Simulation summary

r2SCAN+rVV10 gives SrPrCuTe3 (Cmcm) (remark: 4f levels left out) a distance to the convex hull of 26 meV atom⁻¹, a mass per unit volume of 6.02 g cm⁻³ and an E_form (SOC) of -1.401 eV/atom.